[r²SCAN] Ca3Au2In9 (Immm, #71): E_hull = 58 meV/atom, E_coh per atom = 2.93 eV per atom, Fermi-level density of states = 0.28 per eV per atom, γ_band = 9.1 mJ/(mol K²), crystallographic density Dx = 7.40 g cm⁻³, formation energy per atom including spin-orbit coupling = -0.457 eV per atom
[r²SCAN] SrMgNiZn2 (Imm2, #44): E_hull = 106 meV/atom, E_coh per atom = 2.35 eV per atom, Fermi-level density of states = 0.53 per eV per atom, γ_band = 6.25 mJ/(mol K²), crystallographic density Dx = 4.93 g cm⁻³
[r²SCAN] ScCuB4 (Pbam, #55): E_hull = 50 meV/atom, E_coh per atom = 5.86 eV per atom, Fermi-level density of states = 0.31 per eV per atom, γ_band = 4.32 mJ/(mol K²), crystallographic density Dx = 4.61 g cm⁻³
[r²SCAN] Ca3Am2Sb3O14 (C2/m, #12): E_hull = 0.0 meV/atom, E_coh per atom = 5.22 eV per atom, Fermi-level density of states = 0.23 per eV per atom, γ_band = 12.1 mJ/(mol K²), crystallographic density Dx = 6.86 g cm⁻³, formation energy per atom including spin-orbit coupling = -2.593 eV per atom
[r²SCAN] Mg3Pt2Ge2 (Pbcm, #57): E_hull = 0.0 meV/atom, E_coh per atom = 4.11 eV per atom, Fermi-level density of states = 0.22 per eV per atom, γ_band = 3.64 mJ/(mol K²), crystallographic density Dx = 8.10 g cm⁻³, formation energy per atom including spin-orbit coupling = -0.630 eV per atom
[r²SCAN] TiNi6Al3 (P21/m): E_hull = 61 meV/atom, E_coh per atom = 4.87 eV per atom, Fermi-level density of states = 0.58 per eV per atom, γ_band = 13.8 mJ/(mol K²), crystallographic density Dx = 6.83 g cm⁻³
[r²SCAN] Cr3Ir2N (P4_132, #213): E_hull = 173 meV/atom, E_coh per atom = 5.20 eV per atom, Fermi-level density of states = 0.60 per eV per atom, γ_band = 8.52 mJ/(mol K²), crystallographic density Dx = 12.33 g cm⁻³, formation energy per atom including spin-orbit coupling = -0.287 eV per atom
[r²SCAN] ScNiRuZn (F-43m, #216): E_hull = 98 meV/atom, E_coh per atom = 4.43 eV per atom, Fermi-level density of states = 0.64 per eV per atom, γ_band = 6.04 mJ/(mol K²), crystallographic density Dx = 7.95 g cm⁻³
[r²SCAN] Ba2PdZn6Al (R-3m): E_hull = 75 meV/atom, E_coh per atom = 2.37 eV per atom, Fermi-level density of states = 0.48 per eV per atom, γ_band = 11.4 mJ/(mol K²), crystallographic density Dx = 5.91 g cm⁻³
[r²SCAN] CaPdSn4 (Cmmm): E_hull = 98 meV/atom, E_coh per atom = 3.56 eV per atom, Fermi-level density of states = 0.37 per eV per atom, γ_band = 5.28 mJ/(mol K²), crystallographic density Dx = 6.70 g cm⁻³, formation energy per atom including spin-orbit coupling = -0.357 eV per atom
[r²SCAN] SrYPt2P2 (P-3m1): E_hull = 0.0 meV/atom, E_coh per atom = 5.41 eV per atom, Fermi-level density of states = 0.18 per eV per atom, γ_band = 2.52 mJ/(mol K²), crystallographic density Dx = 8.50 g cm⁻³, formation energy per atom including spin-orbit coupling = -1.383 eV per atom
[r²SCAN] HfZrAs2 (P-6m2, #187): E_hull = 0.0 meV/atom, E_coh per atom = 5.69 eV per atom, Fermi-level density of states = 0.31 per eV per atom, γ_band = 2.96 mJ/(mol K²), crystallographic density Dx = 8.65 g cm⁻³, formation energy per atom including spin-orbit coupling = -1.244 eV per atom
[r²SCAN] AuSb2 (Pa-3, #205): E_hull = 0.0 meV/atom, E_coh per atom = 2.90 eV per atom, Fermi-level density of states = 0.42 per eV per atom, γ_band = 3.00 mJ/(mol K²), crystallographic density Dx = 9.58 g cm⁻³, formation energy per atom including spin-orbit coupling = -0.072 eV per atom; vs experiment: density = 9.98 g/cm³ (aurostibite, synthetic), formation enthalpy = -0.06723 eV/atom (298 K)
[r²SCAN] CuZr5S10 (P1, #1): E_hull = 20 meV/atom, E_coh per atom = 5.54 eV per atom, Fermi-level density of states = 0.37 per eV per atom, γ_band = 13.9 mJ/(mol K²), crystallographic density Dx = 3.94 g cm⁻³
[r²SCAN] VCrRh6 (P4/mmm, #123): E_hull = 20 meV/atom, E_coh per atom = 5.37 eV per atom, Fermi-level density of states = 0.99 per eV per atom, γ_band = 18.72 mJ/(mol K²), crystallographic density Dx = 11.05 g cm⁻³
[r²SCAN] SrIn2Sn3 (C2/c, #15): E_hull = 101 meV/atom, E_coh per atom = 2.95 eV per atom, Fermi-level density of states = 0.47 per eV per atom, γ_band = 6.72 mJ/(mol K²), crystallographic density Dx = 6.55 g cm⁻³, formation energy per atom including spin-orbit coupling = -0.224 eV per atom
[r²SCAN] Rh3Ir5 (Pmm2): E_hull = 11 meV/atom, E_coh per atom = 6.51 eV per atom, Fermi-level density of states = 0.99 per eV per atom, γ_band = 18.72 mJ/(mol K²), crystallographic density Dx = 18.8 g cm⁻³, formation energy per atom including spin-orbit coupling = -0.025 eV per atom
[r²SCAN] Mn24Al5 (I-43m, #217): E_hull = 74 meV/atom, E_coh per atom = 3.35 eV per atom, Fermi-level density of states = 0.56 per eV per atom, γ_band = 38.3 mJ/(mol K²), crystallographic density Dx = 6.15 g cm⁻³
[r²SCAN] Ba2Eu2Cu2Ti2O11 (P4/mmm, #123): E_hull = 10 meV/atom, E_coh per atom = 5.77 eV per atom, Fermi-level density of states = 0.29 per eV per atom, γ_band = 12.9 mJ/(mol K²), crystallographic density Dx = 6.83 g cm⁻³
[r²SCAN] Sc2Ti2Sn2N (I4/mmm): E_hull = 0.0 meV/atom, E_coh per atom = 5.15 eV per atom, Fermi-level density of states = 0.68 per eV per atom, γ_band = 11.20 mJ/(mol K²), crystallographic density Dx = 5.61 g cm⁻³, formation energy per atom including spin-orbit coupling = -1.047 eV per atom
[r²SCAN] BaAuIn2Si (I4mm, #107): E_hull = 20 meV/atom, E_coh per atom = 3.53 eV per atom, Fermi-level density of states = 0.31 per eV per atom, γ_band = 3.60 mJ/(mol K²), crystallographic density Dx = 7.79 g cm⁻³, formation energy per atom including spin-orbit coupling = -0.554 eV per atom
[r²SCAN] Ca2Rh4CuSb3 (P-4m2): E_hull = 38 meV/atom, E_coh per atom = 4.41 eV per atom, Fermi-level density of states = 0.55 per eV per atom, γ_band = 13.1 mJ/(mol K²), crystallographic density Dx = 7.66 g cm⁻³, formation energy per atom including spin-orbit coupling = -0.663 eV per atom
[r²SCAN] CeAg3F8 (R-3m, #166): E_hull = 21 meV/atom, E_coh per atom = 4.02 eV per atom, Fermi-level density of states = 0.60 per eV per atom, γ_band = 17.0 mJ/(mol K²), crystallographic density Dx = 5.94 g cm⁻³
[r²SCAN] Zr2In3 (P4/m, #83): E_hull = 0.0 meV/atom, E_coh per atom = 4.14 eV per atom, Fermi-level density of states = 0.51 per eV per atom, γ_band = 5.95 mJ/(mol K²), crystallographic density Dx = 7.90 g cm⁻³